α-ScHO2 by MACE-MPA-0+D3(BJ) (machine-learned potential) => cell volume 156.1 Å³, number of atoms in the cell 16
LaYPdCu in Amm2, #38 by MACE-MPA-0 (machine-learned potential) => unit cell volume 192.0 Å³, number of formula units Z 2
orthorhombic ZnGeN2 in Pna21 by r2SCAN => unit cell volume (Z = 4) 182.4 Å³
GaAlSe3 in Pmn2_1, #31 by PBE+D3(BJ) => unit-cell volume (10 atoms) 258.2 Å³
NaAuCO3 in P4/mcc, #124 by r2SCAN => unit cell volume 970.6 Å³, number of formula units Z 8
SmBN2 in R-3c, #167 by r2SCAN => unit cell volume (hexagonal axes) 848.9 Å³, number of atoms in the cell 72, volume per atom 11.79 Å³
SrCaTi2O6 in I-42m, #121 by rigid-ion Morse (force field) => volume of the conventional unit cell 234.0 Å³, number of formula units Z 2
HfTi3SiC2 in Cmcm, #63 by PBEsol => unit cell volume (28 atoms) 366.7 Å³